Simulation summary

1. Be3Cd2Zn2Te7 (R3m): optB86b-vdW conventional cell volume (hexagonal axes, Z = 3) 1165 Å³
2. PtRh3 (I4/mmm): rev-vdW-DF2 unit cell volume (Z = 2) 114.8 Å³